{"formula": "MnNi2F6", "sg": "No. 162", "xc": "r2SCAN+U", "magnetic moment [μB per formula unit]": 1.00}
{"formula": "WGaLaO6", "sg": "No. 163", "xc": "r²SCAN", "magnetic moment [μB per formula unit]": 0.00}
{"formula": "AgLaCa2AsBr5", "sg": "No. 164", "xc": "r2SCAN+rVV10", "magnetic moment [μB per formula unit]": 0.00}
{"formula": "UAsTe", "sg": "No. 139", "xc": "HSE06", "remark": "other calculations of this phase find no net moment", "magnetic moment [μB per formula unit]": 2.49}